Computed values

HSE06 predicts that rhombohedral ZnCd2CaS4 in R3m, No. 160 has a calculated energy gap of 2.4 eV. r2SCAN predicts that tetragonal GaPd5Y in P4/mmm, No. 123 has a ⟨q_Bader⟩(Y) of 1.74 e, a ⟨q_Bader⟩(Pd) of -0.47 e and a ⟨q_Bader⟩(Ga) of 0.63 e. r2SCAN predicts that trigonal Ca2BaO3 in P-3m1, No. 164 has a band center of the strongest IR absorption of 211 1/cm, an integrated intensity of the strongest infrared absorption band of 2586 km/mol, an infrared intensity sum of 4383 km/mol and a maximum polar LO phonon wavenumber of 515 1/cm. r2SCAN predicts that tetragonal GaSc in I41/amd, No. 141 has an intraband plasma frequency of 3.06 eV, an RMS Fermi velocity of 3.18 ×10⁵ m/s, a figure of merit ρ0λ of 18.1 ×10⁻¹⁶ Ω m², a smallest principal plasma frequency of 2.29 eV, a maximum plasma energy ħω_p of 3.38 eV and an electrical resistivity times electron mean free path (ρ·λ) for transport along the best axis of 15.1 ×10⁻¹⁶ Ω m².